Q: What does r²SCAN give for SrPd3Ga (P4/nmm)?
A: The cell volume is 197.8 Å³ and the number of formula units Z is 2.

Q: What does LDA give for alpha′-Ag3In (Pm-3m)?
A: The cell volume is 68.21 Å³, the number of atoms in the cell is 4 and the volume per atom is 17.05 Å³.